First-principles data

Compound & Space group & Method & Result \\
\hline
HgZnSeTe & P3m1, no. 156 & GGA-PBEsol & unit cell volume 113.5 Å³; number of formula units Z 1; volume per atom 28.38 Å³ \\
Al3AsSb2 & P3m1 & LDA & unit-cell volume 157.9 Å³; number of atoms in the cell 6 \\
ZrTi$_3$Se$_8$ & P-4m2, no. 115 & GGA-PBEsol & unit cell volume 269.1 Å³; number of formula units Z 1; volume per atom 22.42 Å³ \\
stannic sulfide & P4$_2$/nmc, no. 137 & r²SCAN & unit cell volume 162.7 Å³; number of atoms in the cell 6 \\
Na$_3$LiH$_8$N$_4$ & C2, no. 5 & GGA-PBEsol & cell volume V 338.8 Å³; number of formula units Z 2; volume per atom 10.59 Å³ \\
TiAg2Al & Fm-3m & MACE-MPA-0 (machine-learned potential) & cell volume 266.0 Å³; number of atoms in the cell 16 \\
Hf$_2$ZrTi$_3$Sn$_3$ & Amm2, no. 38 & HISS & unit-cell volume (Z = 2) 364.8 Å³; volume per atom 20.27 Å³ \\
LaPtGa & P6$_3$/mmc, no. 194 & vdW-DF2 & cell volume (Z = 2) 150.5 Å³ \\
SrMgB$_2$O$_5$ & P1, no. 1 & r²SCAN & volume of the unit cell (Z = 2) 191.3 Å³ \\
MnNi$_5$ & Cmmm, no. 65 & GGA-PBEsol & volume of the conventional unit cell (12 atoms) 127.8 Å³ \\
C$_{16}$H$_{16}$N$_6$ & P2$_1$/c, no. 14 & r2SCAN+rVV10 & unit cell volume (76 atoms) 649.0 Å³ \\
PtNb$_8$Se$_{20}$ & C2/m, no. 12 & r2SCAN+rVV10 & volume of the unit cell 1311 Å³; number of formula units Z 2 \\